Calculated properties

Compound & Symmetry & Functional & Result \\
\hline
NiPdCo$_3$Fe$_5$ & P4mm & SevenNet-l3i5 (machine-learned potential) & cell volume 119.3 Å³; number of atoms in the cell 10 \\
RhPtCu2 & P4/mmm & DFT (PBEsol) & cell volume (4 atoms) 51.51 Å³ \\
LaNiO3 & R-3c & DFT (r2SCAN) & cell volume (hexagonal axes, 30 atoms) 338.0 Å³ \\
AgAsSe$_2$ & Cc & DFT (r2SCAN) & cell volume 381.4 Å³; number of formula units Z 4 \\
double perovskite BYNO & - & DFT (r2SCAN) & cell volume 605.6 Å³; number of formula units Z 4; volume per atom 15.14 Å³ \\
Mn$_4$Be$_3$Si$_3$O$_{12}$S & P-43n & r2SCAN0 & cell volume 562.1 Å³; number of atoms in the cell 46 \\
SnLiI$_3$ & Cmc2$_1$ & HSE06+D3 & cell volume 683.2 Å³; number of atoms in the cell 20 \\
Cu3SbSe3 & Pnma & r2SCAN+rVV10 & cell volume (28 atoms) 568.7 Å³ \\